DFT results

## LiTlAgCl5 (space group C2/c)
r²SCAN+rVV10 results
theoretical direct band gap with SOC: 1.33 eV